Calculated properties

compound	symmetry	theory	computed min. direct gap [eV]	computed band gap in the presence of spin-orbit coupling [eV]
C15H13N3O2	P-1, triclinic	HSE06 hybrid DFT	3.99	4.00
MnTe4Y2	Fd-3m, cubic	r2SCAN+rVV10	0.88	0.65